formula	space group	method	result
AgCrF4	Cmmm	r²SCAN+U	conduction-band effective mass 1.30 m_e
C12H9GdN2O8	Cc	r²SCAN+rVV10	saturation magnetisation μ_0M_s 0.25 T